Simulation summary

NbTa₅Mo₆ in No. 71
functional: r2SCAN
volume: 16.6 Å³/atom

1T-VSe₂, at 0.5 GPa
functional: optB88-vdW
volume: 21.0 Å³/atom